Compound & Symmetry & Case & Method & Remark & Result \\
\hline
CsPO₂S & P1̄ & - & r2SCAN+rVV10 & - & average net Bader charge per Cs atom 0.88 e; average net Bader charge per P atom 3.37 e; average net Bader charge per O atom -1.57 e; average net Bader charge per S atom -1.10 e \\
BaAg₅(112̄1) (P6/mmm)/Ba₄Sb₂O(001) (I4/mmm) & - & - & r2SCAN+rVV10 & - & smallest cross-interface atomic separation 2.91 angstrom; interface dipole potential 0.912 eV \\
Cu₂Rh₂La₃Ge₄ & Immm & - & r²SCAN & - & electron occupation of the 3d subshell per copper atom 9.7; centroid of the occupied Cu 3d PDOS (EF = 0) -3.41 eV; electron occupation of the 4s subshell per germanium atom 1.4; centroid of the occupied Ge 4s PDOS (EF = 0) -8.94 eV; electron occupation of the 4p subshell per germanium atom 3.0; centroid of the occupied Ge 4p PDOS (EF = 0) -2.89 eV \\
Li₃La₂Ca & P4/mmm & - & GGA-PBEsol & without LO-TO splitting & highest-frequency Γ mode without LO–TO splitting 300 1/cm \\
BaCaC4N4S4 & C2 & - & r²SCAN & without LO-TO splitting & highest-frequency Γ mode without LO–TO splitting 2101 1/cm \\
ScAlO₃ (scandium aluminate) & Pmc2₁ & - & GGA-PBEsol & - & total (electronic + ionic) dielectric constant 17.8 \\
ordered Rb₀.₅K₀.₅TaO₃ & Fm3̄m & - & HSE & - & computed Eg 3.52 eV \\
Co₇V₃ & C2/m & - & r²SCAN & - & cell parameter a 12.75 angstrom; lattice parameter b 3.497 angstrom; unit-cell parameter c 4.941 angstrom; crystal density 8.748 g/cm3; mean nearest-neighbor separation 2.418 angstrom; β angle of the conventional unit cell 103.0 degrees \\
NiSbO₄ & I4₁md & - & r²SCAN & - & computed Eg 0.00 eV \\
FeHf₆Sb₂ & P6̄2m & - & r²SCAN & - & abs(m_spin) on Fe (SOC) 1.59 μ_B \\
ordered Mg₀.₂Cd₀.₄Hg₀.₄Te & Imm2 & (010) slab, 4.6 Å thick layer & optB88-vdW & - & surface ionisation energy 5.46 eV \\
ZnNi₃La₃ & Cmcm & - & r²SCAN & - & bulk modulus B0 70 GPa \\
SrSiS3 & P21/c & - & r2SCAN + spin-orbit coupling & - & valence-band spin splitting 0.00 meV; valence-band spin-splitting constant 0.00 eV Å; spin-splitting energy ΔE (CB) 0.00 meV; CB spin-splitting coefficient α 0.00 eV Å \\
In₂Cu₃Ca & Cmcm & - & r²SCAN & - & closest Cu–Cu contact distance 2.36 angstrom; nearest-neighbour bond length d(Cu–In) 2.64 angstrom; nearest-neighbour bond length d(Ca–Cu) 2.95 angstrom \\
LaY2Al & P4/mmm & - & r²SCAN & - & bulk modulus B0 42 GPa \\
Sn₄InPd₁₅ & P4/mmm & - & r²SCAN & - & average net Bader charge per Pd atom -0.29 e; average net Bader charge per In atom 0.84 e; average net Bader charge per Sn atom 0.88 e \\